At the r2SCAN+rVV10 level, CaPb2I6 (space group R-3m) shows a density of states effective mass for electrons of 0.54 m₀, an effective density of states in the conduction band at 300 K of 1e+19 per cm³, a ΔE to next CB of 0.09 eV, a valence-band hole effective mass of 2.2 m₀, a density of states effective mass of holes of 2.1 m₀ and a N_v at 300 K of 7.6e+19 per cm³.
According to DFT-r2SCAN, Ba2CaWN4 (space group Fddd) has a density of states effective mass for electrons of 2.0 m₀, an effective density of states in the conduction band at 300 K of 7.1e+19 per cm³, a ΔE to next CB of 0.00 eV, a valence-band hole effective mass of 1.6 m₀, a density of states effective mass of holes of 2.3 m₀ and a N_v at 300 K of 8.7e+19 per cm³.